DFT results

## orthorhombic potassium manganese sulfide K2MnS3 (space group Cmcm)
r2SCAN+rVV10 results
magnitude of the Mn quadrupole coupling constant: 14.2 MHz
Mn NQR frequency ν_NQR (highest line): 4.27 MHz

## rhombohedral potassium radium uranium oxide K4RaU3O12 (space group R-3m)
r2SCAN results
m*_DOS (electrons): 19 m0
NC (300 K): 2.1e+21 per cm³
ΔE to next CB: 0.00 eV
hole effective mass: 3.7 m0
mdh*: 5.3 m0
effective valence band density of states (300 K): 3.1e+20 per cm³

## fresnoite-type VBa2Si2O8
r2SCAN+U results
in-plane (ab) hole effective mass: 6.5 m0

## orthorhombic vanadium tungsten sulfide V5W4S (space group Cmcm)
r2SCAN results
modulus of rigidity (G): 96 GPa
elastic modulus: 253 GPa

## kyanite (Al2SiO5) (space group P-1), interstitial Si (Si_i)
DD-RSH-CAM results
(4+/2+) charge transition level above the VBM: 5.48 eV
(4+/2+) charge transition level below the CBM: 4.51 eV
(2+/0) charge transition level above the VBM: 6.63 eV
(2+/0) charge transition level below the CBM: 3.36 eV
(0/2-) charge transition level above the VBM: 7.92 eV
(0/2-) charge transition level below the CBM: 2.07 eV

## orthorhombic ordered Ba1.5Ca0.5Si (space group Ibam)
optB86b-vdW results
net spin moment: 0.00 μB/atom

## orthorhombic calcium zinc rhodium oxide Ca2ZnRhO5 (space group Cmc2_1)
r2SCAN results
m(Rh): 0.47 Bohr magnetons

## rhombohedral ordered MgTe0.5Se0.5 (space group R3m)
r2SCAN+rVV10 results
average electron effective mass: 0.23 m0

## orthorhombic Nb-Mn-Ir compound Nb2MnIr5 (space group Amm2)
r2SCAN results
largest sphere-integrated spin magnetisation: 3.47 Bohr magnetons

## hexagonal ordered CaTe0.5S0.5 (space group P6_3/mmc)
r2SCAN+rVV10 results
shortest Ca–S distance: 2.90 Å
shortest Ca–Te distance: 3.13 Å

## InGaAs2/a-Mg2Y2O5 interface
dielectric-dependent PBE0 results
remark: a learned potential made the glass; this method failed its lab check
calculated gate dielectric bandgap: 5.670 eV

## monoclinic V2Te2O9 (space group P2_1/c), Sb on the Te site (Sb_Te), Wyckoff position 4e at (0.46, 0.22, 0.56)
HSE06 results
(+/-) charge transition level above the VBM: 1.13 eV
(+/-) charge transition level below the CBM: 2.10 eV

## tetragonal sodium lithium neptunium oxide NaLi2NpO4 (space group I-4m2)
r2SCAN+U results
electric field gradient Vzz at Na: 0.23 ×10²¹ V/m²
asymmetry parameter η of the Na EFG tensor: 0.09
magnitude of the Na quadrupole coupling constant: 0.570 MHz
Na NQR frequency ν_NQR (highest line): 0.285 MHz

## Sm2CoScO6 (space group P21/c), interstitial O
HSE06 results
remark: 4f levels left out
(0/2-) charge transition level above the VBM: 3.10 eV
(0/2-) charge transition level below the CBM: 1.20 eV

## triclinic Hg2KSeBr8 (space group P-1)
r2SCAN+rVV10 results
average electron effective mass: 3.40 m0

## Ga2AsSb/a-Hf0.5Ti0.5O1.71N0.19 interface
dielectric-dependent PBE0 results
remark: a learned potential made the glass; this method failed its lab check
calculated gate dielectric bandgap: 4.304 eV